{"formula": "CoAl3O6", "sg": "R3, rhombohedral", "xc": "r2SCAN", "magnetic moment per formula unit [μB]": 0.00}
{"formula": "Ag2HgSe2", "sg": "P-3m1", "xc": "r2SCAN+rVV10", "magnetic moment per formula unit [μB]": 0.00}
{"formula": "CdGaSbS", "sg": "R3m", "xc": "HSE06+D3", "magnetic moment per formula unit [μB]": 0.00}
{"formula": "Co5Ni3Si4", "sg": "Pm", "xc": "PBEsol", "magnetic moment per formula unit [μB]": 0.00}
{"formula": "CrNiRu3", "sg": "P21/m", "xc": "r2SCAN", "magnetic moment per formula unit [μB]": 0.59}
{"formula": "Y3CuO5", "sg": "P31m", "xc": "r2SCAN", "magnetic moment per formula unit [μB]": 0.00}
{"formula": "Y2Sc2ZrP3", "sg": "P1, triclinic", "xc": "r2SCAN+rVV10", "magnetic moment per formula unit [μB]": 0.11}
{"formula": "ThS2", "sg": "P6_3mc, hexagonal", "xc": "r2SCAN+D4", "magnetic moment per formula unit [μB]": 0.00}
{"formula": "Ca2CuGa", "sg": "Pmc2_1, orthorhombic", "xc": "r2SCAN+rVV10", "magnetic moment per formula unit [μB]": 0.00}
{"formula": "Cs2SrPt2", "sg": "Ibam", "xc": "PBE", "magnetic moment per formula unit [μB]": 0.00}
{"formula": "NH4N5S4O", "sg": "C2/m, monoclinic", "xc": "r2SCAN+D4", "magnetic moment per formula unit [μB]": 0.00}
{"formula": "Ta7W6Bi2", "sg": "P4/mmm, tetragonal", "xc": "r2SCAN", "magnetic moment per formula unit [μB]": 0.00}
{"formula": "ScMoN2", "sg": "R-3m, rhombohedral", "xc": "r2SCAN", "magnetic moment per formula unit [μB]": 0.00}
{"formula": "YPtBi", "sg": "F-43m, cubic", "xc": "rev-vdW-DF2", "magnetic moment per formula unit [μB]": 0.00}
{"formula": "SrCrF4", "sg": "I4/mcm", "xc": "r2SCAN+U", "magnetic moment per formula unit [μB]": 4.00}
{"formula": "Cd2PoSe", "sg": "Pmn2_1, orthorhombic", "xc": "r2SCAN", "magnetic moment per formula unit [μB]": 0.00}